Crystal	Space group	Functional	Elastic constant C11 [GPa]	Elastic constant C12 [GPa]	Elastic constant C13 [GPa]	Elastic constant C33 [GPa]	Elastic constant C44 [GPa]	Elastic constant C66 [GPa]
MgHf2Zr3	P4/mmm	r2SCAN meta-GGA	159	30.0	64.8	79.8	58.8	28.7